CaMo$_{3}$(BO$_{3}$)$_{4}$ [C2] was studied in r2SCAN+U, where its stiffness matrix element C$_{11}$ equals 193 GPa, its stiffness matrix element C$_{12}$ equals 171 GPa, its stiffness matrix element C$_{13}$ equals 127 GPa, its stiffness matrix element C$_{22}$ equals 324 GPa, its stiffness matrix element C$_{23}$ equals 90.7 GPa and its stiffness matrix element C$_{33}$ equals 276 GPa.